compound, symmetry, functional, result
YAgTe2, "P2/m, monoclinic", MACE-MPA-0 (machine-learned potential), unit-cell volume 256.8 Å³; number of atoms in the cell 8; volume per atom 32.10 Å³
InAg7S4, "C2/m, monoclinic", DFT-LDA, cell volume V 523.4 Å³; number of atoms in the cell 24
chlorogermane, "Cmc21, orthorhombic", DFT-LDA, volume of the conventional unit cell (Z = 4) 270.8 Å³; volume per atom 13.54 Å³
lithium metal, "Im-3m, cubic", SevenNet-l3i5 (machine-learned potential), cell volume V (2 atoms) 40.24 Å³